DFT results

Task: estimate the PET-OMat-S+D3(BJ) (machine-learned potential) result for SbSeBr [P63mc].
Answer: average lattice thermal conductivity at room temperature 1.679 W/m-K, basal-plane (⊥ c) lattice thermal conductivity at room temperature 2.300 W/m-K, phonon thermal conductivity along the c-axis at room temperature 0.437 W/m-K and lattice thermal conductivity (κ$_{xx}$ + κ$_{yy}$ + κ$_{zz}$)/3 at room temperature with one isotope per element 1.687 W/m-K

Task: estimate the MACE-MPA-0 (machine-learned potential) result for Al$_3$Co$_6$MoTi$_2$ [No. 123].
Answer: B$_0$ 185 GPa

Q: What does r²SCAN+rVV10 give for C$_5$H$_{10}$Cl$_3$MoO$_2$ [No. 2]?
A: The second-order elastic constant C$_{45}$ is -1.2 GPa, the second-order elastic constant C$_{46}$ is -0.6 GPa and the second-order elastic constant C$_{56}$ is 0.2 GPa.

Task: estimate the r2SCAN meta-GGA result for CuMgF6 [P312].
Answer: depth of the other spin channel's band edge below the valence band maximum 0.27 eV and onset of opposite-spin states above the bottom of the conduction band 0.60 eV